First-principles data

* GeSb2Se2Te2 in I-4m2: r2SCAN unit cell volume (Z = 2) 411.5 Å³